{"formula": "Cs₂RbMnO₄", "sg": "Imm2, no. 44", "case": "spins parallel", "xc": "TASK", "max. atomic spin moment ms [μB]": 1.932}